Computed values

compound & space group & case & method & remark & result \\
\hline
YMn4Ga8 & No. 139 & - & r2SCAN & - & energy above the ground-state hull 48 meV per atom; E$_{coh}$ 3.35 eV/atom; density of states at the Fermi level 0.44 per eV per atom; bare Sommerfeld coefficient 13.5 mJ/(mol K²); mass per unit volume 6.95 g/cc \\
orthorhombic MnThSe$_{3}$ & Cmcm & - & r2SCAN & - & isochoric molar heat capacity at 50 K 52.0 J/(mol K); isochoric molar heat capacity at 100 K 94.5 J/(mol K); isochoric molar heat capacity at 200 K 115.5 J/(mol K); isochoric molar heat capacity at 298 K 120.5 J/(mol K); isochoric molar heat capacity at 600 K 123.5 J/(mol K); isochoric molar heat capacity at 1000 K 124.5 J/(mol K) \\
orthorhombic CaZn$_{2}$WN$_{4}$ & Pmn2$_{1}$ & - & r2SCAN & - & vibrational contribution to the entropy at 50 K 12.8 J/(mol K); vibrational contribution to the entropy at 100 K 46.4 J/(mol K); vibrational contribution to the entropy at 200 K 113.6 J/(mol K); vibrational contribution to the entropy at 298 K 168.8 J/(mol K); vibrational contribution to the entropy at 600 K 288.0 J/(mol K); vibrational contribution to the entropy at 1000 K 384.8 J/(mol K) \\
monoclinic lanthanum tetraphosphate (La2P4O13) & C2/c & - & r2SCAN & - & vibrational contribution to the entropy at 50 K 27 J/(mol K); vibrational contribution to the entropy at 100 K 93 J/(mol K); vibrational contribution to the entropy at 200 K 222 J/(mol K); vibrational contribution to the entropy at 298 K 332 J/(mol K); vibrational contribution to the entropy at 600 K 583 J/(mol K); vibrational contribution to the entropy at 1000 K 802 J/(mol K) \\
scheelite scandium orthovanadate (ScVO4) & - & - & a learned potential, harmonic, at constant volume, on a structure that the potential relaxed and DFT didn't & - & harmonic heat capacity at 298 K by a learned potential 108.0 J/(mol K) \\
tetragonal Y$_{2}$IrPdC & P4/mmm & - & r2SCAN & - & energy above the ground-state hull 13 meV per atom; E$_{coh}$ 6.17 eV/atom; density of states at the Fermi level 0.37 per eV per atom; bare Sommerfeld coefficient 4.40 mJ/(mol K²); mass per unit volume 8.59 g/cc; ΔE$_{f}$ with SOC -0.752 eV/atom \\
TlEuMo2O8 & No. 126 & - & r2SCAN & - & isochoric molar heat capacity at 50 K 67 J/(mol K); isochoric molar heat capacity at 100 K 130 J/(mol K); isochoric molar heat capacity at 200 K 197 J/(mol K); isochoric molar heat capacity at 298 K 232 J/(mol K); isochoric molar heat capacity at 600 K 275 J/(mol K); isochoric molar heat capacity at 1000 K 289 J/(mol K) \\
Cu$_{9}$In$_{4}$ co-doped with Fe (4 of 36 Cu sites) and Sn (2 of 16 In sites) & - & - & r2SCAN & it fails the test of stability & relative formation volume ΔV$_{f}$/V$_{elements}$ -9.16 %; formation energy (E$_{form}$) 0.0364 eV/atom; reaction energy for formation from competing phases 0.072 eV/atom \\
ZrNbB4 & Pmmm & 1 + 1 superlattice & PBEsol+DMFT & - & electronic specific heat coefficient C$_{el}$/T 3.912 mJ/(mol K²) \\
tetragonal CaRhP & I4$_{1}$md & - & PBEsol+DMFT & - & electronic specific heat coefficient C$_{el}$/T 4.194 mJ/(mol K²) \\
triclinic La$_{2}$MnN$_{3}$ & P1 & - & r2SCAN & - & energy above the ground-state hull 9 meV per atom; E$_{coh}$ 5.51 eV/atom; density of states at the Fermi level 0.12 per eV per atom; bare Sommerfeld coefficient 1.68 mJ/(mol K²); mass per unit volume 6.79 g/cc \\
Li2MgUTe4 & P2/m & - & r2SCAN+rVV10 & - & energy above the ground-state hull 42 meV per atom; E$_{coh}$ 3.68 eV/atom; density of states at the Fermi level 0.23 per eV per atom; bare Sommerfeld coefficient 4.40 mJ/(mol K²); mass per unit volume 5.94 g/cc; ΔE$_{f}$ with SOC -1.045 eV/atom \\
MgRh3In2 & P4/mmm & - & r2SCAN & - & energy above the ground-state hull 40 meV per atom; E$_{coh}$ 4.37 eV/atom; density of states at the Fermi level 0.23 per eV per atom; bare Sommerfeld coefficient 3.30 mJ/(mol K²); mass per unit volume 9.80 g/cc \\
orthorhombic BaRuOF$_{4}$ & Pbcm & - & r2SCAN & - & vibrational contribution to the entropy at 50 K 18.9 J/(mol K); vibrational contribution to the entropy at 100 K 56.7 J/(mol K); vibrational contribution to the entropy at 200 K 126.7 J/(mol K); vibrational contribution to the entropy at 298 K 181.3 J/(mol K); vibrational contribution to the entropy at 600 K 291.2 J/(mol K); vibrational contribution to the entropy at 1000 K 378.0 J/(mol K) \\
tetragonal Ti$_{2}$TaPd & P4/mmm & - & r2SCAN & - & energy above the ground-state hull 25 meV per atom; E$_{coh}$ 5.67 eV/atom; density of states at the Fermi level 0.81 per eV per atom; bare Sommerfeld coefficient 7.68 mJ/(mol K²); mass per unit volume 9.70 g/cc; ΔE$_{f}$ with SOC -0.320 eV/atom \\
SrGa2P2 & P63/mmc & - & PET-OMAD-S (machine-learned potential) & - & S at 298.15 K 156.15 J/(mol K) \\
monoclinic TiAgIn(100) & C2/m & 7.1 Å film & PBEsol+DMFT & - & electronic specific heat coefficient C$_{el}$/T 13.860 mJ/(mol K²) \\
hexagonal Ti$_{4}$N$_{3}$S & P6$_{3}$/mmc & - & r2SCAN & - & energy above the ground-state hull 51 meV per atom; E$_{coh}$ 6.33 eV/atom; density of states at the Fermi level 0.39 per eV per atom; bare Sommerfeld coefficient 7.28 mJ/(mol K²); mass per unit volume 5.15 g/cc \\
rhombohedral SrNiCuSi & R3m & - & PBEsol+DMFT & - & electronic specific heat coefficient C$_{el}$/T 4.884 mJ/(mol K²) \\
tetragonal ordered AuIn$_{1.5}$Al$_{0.5}$ & P$\bar{4}$m2 & - & r2SCAN & - & energy above the ground-state hull 51 meV per atom; E$_{coh}$ 3.24 eV/atom; density of states at the Fermi level 0.32 per eV per atom; bare Sommerfeld coefficient 2.25 mJ/(mol K²); mass per unit volume 9.55 g/cc; ΔE$_{f}$ with SOC -0.330 eV/atom \\
rhombohedral IrPt$_{3}$Sb$_{8}$ & R$\bar{3}$ & - & r2SCAN & - & energy above the ground-state hull 20 meV per atom; E$_{coh}$ 4.20 eV/atom; density of states at the Fermi level 0.30 per eV per atom; bare Sommerfeld coefficient 8.4 mJ/(mol K²); mass per unit volume 10.65 g/cc; ΔE$_{f}$ with SOC -0.472 eV/atom \\
trigonal TiCoNi$_{2}$Sb$_{4}$ & P$\bar{3}$m1 & - & PET-OMat, harmonic, on a structure that the potential relaxed and DFT didn't & - & upper-to-lower edge frequency ratio of the lowest phonon band gap (machine-learning potential, 1 if no gap) 1.05; MLIP zero-point energy E$_{ZPE}$ 28.8 meV per atom; vibrational contribution to the entropy at T = 298 K (ML potential) 279.2 J/(mol K) \\
Si$_{36.3}$Y$_{2.3}$O$_{31.9}$N$_{29.5}$ glass & - & - & r2SCAN+rVV10 & a learned potential made the glass & vibrational entropy at 300 K 1.44 k_B per atom; zero-point energy (ZPE) 106 meV per atom \\
cubic LuCu$_{7}$O$_{12}$ & Im$\bar{3}$ & - & PBEsol+DMFT & - & electronic specific heat coefficient C$_{el}$/T 26.74 mJ/(mol K²) \\